[r2SCAN+rVV10] ordered Cs₀.₅Li₀.₅LaTe₂ (Cmcm, No. 63): average partial charge on cesium by Bader partitioning = 0.77 e, average partial charge on lithium by Bader partitioning = 0.87 e, average partial charge on lanthanum by Bader partitioning = 1.76 e, average partial charge on tellurium by Bader partitioning = -1.29 e
[r2SCAN] KO₇P₂Y (Cmcm, No. 63): average partial charge on potassium by Bader partitioning = 0.91 e, average partial charge on yttrium by Bader partitioning = 2.38 e, average partial charge on phosphorus by Bader partitioning = 3.87 e, average partial charge on oxygen by Bader partitioning = -1.58 e
[r2SCAN] AlCa₂Cu₇ (P4̄m2, No. 115): average partial charge on calcium by Bader partitioning = 1.40 e, average partial charge on copper by Bader partitioning = -0.58 e, average partial charge on aluminum by Bader partitioning = 1.23 e
[r2SCAN] Be₂Cl₆Zn (C2/c, No. 15): average partial charge on zinc by Bader partitioning = 1.20 e, average partial charge on beryllium by Bader partitioning = 1.73 e, average partial charge on chlorine by Bader partitioning = -0.78 e
[r2SCAN] Cu₂Pd₅Si (Pbam, No. 55): average partial charge on palladium by Bader partitioning = -0.31 e, average partial charge on copper by Bader partitioning = 0.28 e, average partial charge on silicon by Bader partitioning = 0.99 e
[r2SCAN] Cu₂Si₄TaTi (P4mm, No. 99): average partial charge on titanium by Bader partitioning = 1.29 e, average partial charge on tantalum by Bader partitioning = 1.08 e, average partial charge on copper by Bader partitioning = -0.23 e, average partial charge on silicon by Bader partitioning = -0.48 e
[r2SCAN+rVV10] ordered Hg₀.₇₅Cd₀.₂₅S (I4̄2m, No. 121): average partial charge on mercury by Bader partitioning = 0.59 e, average partial charge on cadmium by Bader partitioning = 0.93 e, average partial charge on sulfur by Bader partitioning = -0.68 e
[r2SCAN+rVV10] C₅H₆N₄O₅ (P2₁/c, No. 14): average partial charge on carbon by Bader partitioning = 0.30 e, average partial charge on hydrogen by Bader partitioning = 0.30 e, average partial charge on oxygen by Bader partitioning = -0.54 e, average partial charge on nitrogen by Bader partitioning = -0.15 e
[r2SCAN] Al₅CaPdRh (Imm2, No. 44): average partial charge on calcium by Bader partitioning = 1.41 e, average partial charge on rhodium by Bader partitioning = -4.06 e, average partial charge on palladium by Bader partitioning = -3.51 e, average partial charge on aluminum by Bader partitioning = 1.23 e
[r2SCAN] BiIn₆Mg (C2/m, No. 12): average partial charge on magnesium by Bader partitioning = 1.44 e, average partial charge on indium by Bader partitioning = -0.16 e, average partial charge on bismuth by Bader partitioning = -0.49 e
[r2SCAN] CuRh₂Sn₂ (Pmma, No. 51): average partial charge on rhodium by Bader partitioning = -0.64 e, average partial charge on copper by Bader partitioning = 0.02 e, average partial charge on tin by Bader partitioning = 0.63 e
[r2SCAN] B₂CdO₆Sr₂ (C2/m, No. 12): average partial charge on strontium by Bader partitioning = 1.65 e, average partial charge on cadmium by Bader partitioning = 1.36 e, average partial charge on boron by Bader partitioning = 2.39 e, average partial charge on oxygen by Bader partitioning = -1.57 e
[r2SCAN+rVV10] BrHKORb (P2₁/m, No. 11): average partial charge on rubidium by Bader partitioning = 0.83 e, average partial charge on potassium by Bader partitioning = 0.84 e, average partial charge on oxygen by Bader partitioning = -1.34 e, average partial charge on hydrogen by Bader partitioning = 0.50 e, average partial charge on bromine by Bader partitioning = -0.83 e
[r2SCAN] AlCV₂ MAX phase (P6₃/mmc, No. 194): average partial charge on vanadium by Bader partitioning = 1.04 e, average partial charge on aluminum by Bader partitioning = -0.30 e, average partial charge on carbon by Bader partitioning = -1.77 e
[r2SCAN+rVV10] BiLa₄N₂Sb₂ (C2/m, No. 12): average partial charge on lanthanum by Bader partitioning = 1.67 e, average partial charge on bismuth by Bader partitioning = -0.76 e, average partial charge on antimony by Bader partitioning = -1.28 e, average partial charge on nitrogen by Bader partitioning = -1.68 e
[r2SCAN] BBi₂Pd₈ (C2/m, No. 12): average partial charge on palladium by Bader partitioning = -0.19 e, average partial charge on boron by Bader partitioning = 0.39 e, average partial charge on bismuth by Bader partitioning = 0.58 e
[r2SCAN] Au₃Pt₃Zr₂ (R32, No. 155): average partial charge on zirconium by Bader partitioning = 1.90 e, average partial charge on platinum by Bader partitioning = -0.80 e, average partial charge on gold by Bader partitioning = -0.47 e
[r2SCAN] MgPd₂Sb₂ (Pmmn, No. 59): average partial charge on magnesium by Bader partitioning = 1.61 e, average partial charge on palladium by Bader partitioning = -0.83 e, average partial charge on antimony by Bader partitioning = 0.02 e
[r2SCAN] double perovskite IrO₆Sr₂Yb: average partial charge on strontium by Bader partitioning = 1.63 e, average partial charge on ytterbium by Bader partitioning = 2.06 e, average partial charge on iridium by Bader partitioning = 2.07 e, average partial charge on oxygen by Bader partitioning = -1.23 e
[r2SCAN] B₄MnMo₃ (Pm, No. 6): average partial charge on molybdenum by Bader partitioning = 0.75 e, average partial charge on manganese by Bader partitioning = 0.78 e, average partial charge on boron by Bader partitioning = -0.76 e
[r2SCAN+U] Mn3Cr3O8 (C2/m): average partial charge on manganese by Bader partitioning = 1.61 e, average partial charge on chromium by Bader partitioning = 1.85 e, average partial charge on oxygen by Bader partitioning = -1.30 e
[r2SCAN] Ca₃Ni₂Sn₄ (C2/m, No. 12): average partial charge on calcium by Bader partitioning = 1.37 e, average partial charge on nickel by Bader partitioning = -0.60 e, average partial charge on tin by Bader partitioning = -0.73 e
[r2SCAN] Pd6Pt3Cu (P21/m): average partial charge on palladium by Bader partitioning = 0.03 e, average partial charge on platinum by Bader partitioning = -0.15 e, average partial charge on copper by Bader partitioning = 0.28 e
[r2SCAN+rVV10] CdInBr2F (P21/m): average partial charge on cadmium by Bader partitioning = 1.14 e, average partial charge on indium by Bader partitioning = 0.85 e, average partial charge on bromine by Bader partitioning = -0.58 e, average partial charge on fluorine by Bader partitioning = -0.83 e
[r2SCAN] Ga₄GeMg₅ (P4/mmm, No. 123): average partial charge on magnesium by Bader partitioning = 1.53 e, average partial charge on gallium by Bader partitioning = -1.53 e, average partial charge on germanium by Bader partitioning = -1.56 e
[r2SCAN+U] Mg2FeSbO6 (R3): average partial charge on magnesium by Bader partitioning = 1.76 e, average partial charge on iron by Bader partitioning = 1.96 e, average partial charge on antimony by Bader partitioning = 3.03 e, average partial charge on oxygen by Bader partitioning = -1.42 e
[r2SCAN] CoIrTiZr (F4̄3m, No. 216): average partial charge on zirconium by Bader partitioning = 1.61 e, average partial charge on titanium by Bader partitioning = 1.43 e, average partial charge on cobalt by Bader partitioning = -0.66 e, average partial charge on iridium by Bader partitioning = -2.37 e
[r2SCAN+rVV10] AgCl₅Rb₆ (C2/m, No. 12): average partial charge on rubidium by Bader partitioning = 0.83 e, average partial charge on silver by Bader partitioning = -0.70 e, average partial charge on chlorine by Bader partitioning = -0.86 e
[r2SCAN] Nd2AuP3 (Pnma): average partial charge on neodymium by Bader partitioning = 1.72 e, average partial charge on gold by Bader partitioning = -0.49 e, average partial charge on phosphorus by Bader partitioning = -0.98 e
[r2SCAN+U] BiCuIrO₆ (Pc, No. 7): average partial charge on bismuth by Bader partitioning = 2.48 e, average partial charge on copper by Bader partitioning = 1.34 e, average partial charge on iridium by Bader partitioning = 2.17 e, average partial charge on oxygen by Bader partitioning = -1.00 e
[r2SCAN] As₃HfLa₂Rh₄ (P4̄m2, No. 115): average partial charge on lanthanum by Bader partitioning = 1.54 e, average partial charge on hafnium by Bader partitioning = 1.52 e, average partial charge on rhodium by Bader partitioning = -0.73 e, average partial charge on arsenic by Bader partitioning = -0.56 e
[r2SCAN] Fe2Co (C2/m): average partial charge on iron by Bader partitioning = 0.10 e, average partial charge on cobalt by Bader partitioning = -0.20 e